{"compound": "Ni2ZnGa2", "space_group": "P-3m1", "method": "r²SCAN", "ρ × λ (worst axis) [×10⁻¹⁶ Ω m²]": 11.7}
{"compound": "SrPd2Ge", "space_group": "Pnma", "method": "r²SCAN", "ρ × λ (worst axis) [×10⁻¹⁶ Ω m²]": 26.6}
{"compound": "Sr2Ir4GeSb3", "space_group": "P-4m2, #115", "method": "r²SCAN", "ρ × λ (worst axis) [×10⁻¹⁶ Ω m²]": 133}
{"compound": "FeRh9Pt2", "space_group": "P4/mmm, #123", "method": "r²SCAN", "ρ × λ (worst axis) [×10⁻¹⁶ Ω m²]": 7.72, "current spin polarization [%]": 7}